Simulation summary

Formula & Space group & System & Theory & Result & measured \\
\hline
TiPO4 & Cmcm & - & GGA-PBEsol & G_VRH 76.36 GPa; Young's modulus (Voigt–Reuss–Hill average) 189.2 GPa; polycrystalline Poisson's ratio ν (Hill average) 0.239; longitudinal sound speed in the polycrystalline material 7.736 km/s; transverse acoustic velocity vT in polycrystalline form 4.532 km/s; Debye temperature from elastic constants 680.3 K & - \\
monoclinic Rb2Al2BiAsH2 & Pc, No. 7 & periodic 2/2 multilayer & PET-MAD-S 1.6+D3(BJ) (machine-learned potential) & G_VRH 20.07 GPa; Young's modulus (Voigt–Reuss–Hill average) 49.61 GPa; polycrystalline Poisson's ratio ν (Hill average) 0.236; longitudinal sound speed in the polycrystalline material 3.731 km/s; transverse acoustic velocity vT in polycrystalline form 2.194 km/s; Debye temperature from elastic constants 246.2 K & - \\
rhombohedral Ir2AgCu4 & R3m, No. 160 & - & SevenNet-0 (machine-learned potential) & G_VRH 40.61 GPa; Young's modulus (Voigt–Reuss–Hill average) 112.2 GPa; C11 260.7 GPa; C12 159.3 GPa; C13 96.36 GPa; C33 212.1 GPa & - \\
tetragonal MoNi4 & I4/m, No. 87 & - & SevenNet-0 (machine-learned potential) & G_VRH 56.10 GPa; Young's modulus (Voigt–Reuss–Hill average) 154.9 GPa; C11 275.3 GPa; C12 180.5 GPa; C13 197.3 GPa; C33 246.3 GPa & Ni0.8Mo0.2 (alloy, Fm-3m): Young's modulus 189 GPa (film, electrodeposited, 29 wt% Mo, about 6 nm grains, nanoindentation) \\
Cd3N2 & P63/mmc & - & MACE-MPA-0 (machine-learned potential) & G_VRH 31.18 GPa; Young's modulus (Voigt–Reuss–Hill average) 84.81 GPa; C11 143.0 GPa; C12 93.16 GPa; C13 69.24 GPa; C33 159.5 GPa & - \\
tetragonal SrPb2SnO & P4/mmm, No. 123 & - & DFT-LDA & G_VRH 32.35 GPa; Young's modulus (Voigt–Reuss–Hill average) 82.46 GPa; C11 114.3 GPa; C12 29.62 GPa; C13 31.47 GPa; C33 136.6 GPa & - \\
orthorhombic ordered AlP0.4As0.4Sb0.2 & Imm2, No. 44 & - & GGA-PBEsol & G_VRH 38.59 GPa; Young's modulus (Voigt–Reuss–Hill average) 98.43 GPa; polycrystalline Poisson's ratio ν (Hill average) 0.275; estimated Vickers hardness (empirical correlation) 5.827 GPa; longitudinal sound speed in the polycrystalline material 6.073 km/s & - \\
cubic ZrCu4Cd & F-43m, No. 216 & - & MACE-MPA-0 (machine-learned potential) & G_VRH 52.25 GPa; Young's modulus (Voigt–Reuss–Hill average) 137.6 GPa; C11 180.0 GPa; C12 97.23 GPa; C44 61.08 GPa; polycrystalline Poisson's ratio ν (Hill average) 0.316 & - \\
BaTiS3 & C2/m & - & GGA-PBEsol & G_VRH 11.56 GPa; Young's modulus (Voigt–Reuss–Hill average) 32.16 GPa; polycrystalline Poisson's ratio ν (Hill average) 0.390; longitudinal sound speed in the polycrystalline material 3.886 km/s; transverse acoustic velocity vT in polycrystalline form 1.649 km/s; Debye temperature from elastic constants 198.1 K & - \\
monoclinic MgPb2SnTe4 & P2/m, No. 10 & - & MACE-MPA-0 (machine-learned potential) & G_VRH 20.11 GPa; Young's modulus (Voigt–Reuss–Hill average) 51.40 GPa; polycrystalline Poisson's ratio ν (Hill average) 0.278; longitudinal sound speed in the polycrystalline material 3.103 km/s; transverse acoustic velocity vT in polycrystalline form 1.721 km/s; Debye temperature from elastic constants 178.6 K & - \\
tetragonal Sc2Zn2AsSbO2 & P4mm, No. 99 & - & PET-MAD-S 1.6 (machine-learned potential) & G_VRH 22.56 GPa; Young's modulus (Voigt–Reuss–Hill average) 61.75 GPa; C11 148.6 GPa; C12 62.39 GPa; C13 41.44 GPa; C33 123.8 GPa & - \\
cubic TlPN2 & Fd-3m, No. 227 & - & rVV10 & G_VRH 99.70 GPa; Young's modulus (Voigt–Reuss–Hill average) 251.0 GPa; C11 254.7 GPa; C12 133.0 GPa; C44 138.8 GPa & - \\